Simulation summary

BeReON2H (Pm) | r2SCAN+rVV10 | cell volume V: 98.40 Å³ | number of formula units Z: 2 | volume per atom: 8.200 Å³
tantalum pentoxide (C2/m) | PET-OMat-S (machine-learned potential) | cell volume: 260.9 Å³ | number of atoms in the cell: 14
Cu2SnSe2S (Cmc21) | r2SCAN+rVV10 | volume of the unit cell (Z = 4): 523.9 Å³ | volume per atom: 21.83 Å³
SnGe2Te3 (Cm) | PET-MAD-S 1.6 (machine-learned potential) | volume of the unit cell (12 atoms): 358.2 Å³
TiV3 (Fm-3m) | GGA-PBE | volume of the conventional unit cell: 229.0 Å³ | number of formula units Z: 4
Cs2KMoBr6 (Fm-3m) | r2SCAN+U+rVV10 | unit-cell volume (Z = 4): 1446 Å³
Y6Co2Au (Immm) | r²SCAN | conventional cell volume: 884.9 Å³ | number of atoms in the cell: 36 | volume per atom: 24.58 Å³
stolzite (lead tungstate) | GGA-PBE | conventional cell volume (24 atoms): 376.3 Å³
K3VO4·2H2O (I-42d) | r²SCAN | unit-cell volume (56 atoms): 756.6 Å³
Ba2HfSi2O8 (P4bm) | MACE-MPA-0 (machine-learned potential) | unit cell volume (26 atoms): 409.9 Å³
Ba7SrCu16O16 (I-42m) | r2SCANh | cell volume V: 1295 Å³ | number of atoms in the cell: 80
KF2 (I4/mmm) | r2SCAN+SOC | volume of the conventional unit cell: 97.68 Å³ | number of atoms in the cell: 6 | volume per atom: 16.28 Å³